We ran HSE on CoMnSc2O6 (P21/c) and found that its sizes of the largest moments within atomic spheres (Mn) is 2.67 μB and its sizes of the largest moments within atomic spheres (Co) is 2.57 μB.
We ran HSE on LiPb2OsO6 (I4/m) and found that its sizes of the largest moments within atomic spheres (Os) is 0.46 μB.
When KCdPdCl6 (C2) is calculated with HSE, the sizes of the largest moments within atomic spheres (Pd) is 0.56 μB and the sizes of the largest moments within atomic spheres (Cl) is 0.14 μB.
We ran HSE on Li4ScUO6 (C2) and found that its sizes of the largest moments within atomic spheres (U) is 0.86 μB.
When Cs3F5 (Fdd2) is calculated with HSE, the sizes of the largest moments within atomic spheres (F) is 0.50 μB.
When CaNiO(AsO4) (P212121) is calculated with HSE, the sizes of the largest moments within atomic spheres (Ni) is 0.99 μB and the sizes of the largest moments within atomic spheres (O) is 0.14 μB.
When SrNiS2 (P4/nmm) is calculated with HSE, the sizes of the largest moments within atomic spheres (Ni) is 1.40 μB.
When BiSc2OsO8 (Cmmm) is calculated with HSE, the sizes of the largest moments within atomic spheres (Os) is 0.51 μB.
When TiTaO4 (I41md) is calculated with HSE, the sizes of the largest moments within atomic spheres (Ti) is 0.69 μB.
We ran HSE on BaMo(BO3)2 (P-1) and found that its sizes of the largest moments within atomic spheres (Mo) is 1.11 μB.
When CsCdCrCl6 (P312) is calculated with HSE, the sizes of the largest moments within atomic spheres (Cr) is 2.77 μB.
We ran HSE on Ta4NbSe10 (R3m) and found that its sizes of the largest moments within atomic spheres (Nb) is 0.60 μB and its sizes of the largest moments within atomic spheres (Ta) is 0.46 μB.
When KTlIrF6 (P-31c) is calculated with HSE, the sizes of the largest moments within atomic spheres (Ir) is 0.54 μB.
We ran HSE on Sr4CaYCu4Co2O14 (C2/m) and found that its sizes of the largest moments within atomic spheres (Co) is 2.84 μB, its sizes of the largest moments within atomic spheres (Cu) is 0.64 μB and its sizes of the largest moments within atomic spheres (O) is 0.32 μB.
We ran HSE on Fr2MnBr4 (P21/m) and found that its sizes of the largest moments within atomic spheres (Mn) is 4.40 μB.
When LaTi4S8 (R-3m) is calculated with HSE, the sizes of the largest moments within atomic spheres (Ti) is 0.62 μB.
When CsRbHg2F8 (I-4) is calculated with HSE, the sizes of the largest moments within atomic spheres (Hg) is 0.35 μB and the sizes of the largest moments within atomic spheres (F) is 0.17 μB.
When CaVP2O7 (P-1) is calculated with HSE, the sizes of the largest moments within atomic spheres (V) is 2.31 μB.
When Ca2PdNbO6 (P21/m) is calculated with HSE, the sizes of the largest moments within atomic spheres (Pd) is 0.58 μB and the sizes of the largest moments within atomic spheres (O) is 0.10 μB.
When Sr8V6O19 (C2) is calculated with HSE, the sizes of the largest moments within atomic spheres (V) is 1.44 μB.
We ran HSE on Ba2Ag2F7 (C2/m) and found that its sizes of the largest moments within atomic spheres (Ag) is 0.32 μB and its sizes of the largest moments within atomic spheres (F) is 0.16 μB.
When NaLi3NiTeO6 (C2) is calculated with HSE, the sizes of the largest moments within atomic spheres (Ni) is 1.71 μB.
We ran HSE on Bi3Mn2O7 (Cm) and found that its sizes of the largest moments within atomic spheres (Mn) is 4.04 μB.
We ran HSE on MoP4O12 (P-1) and found that its sizes of the largest moments within atomic spheres (Mo) is 1.10 μB.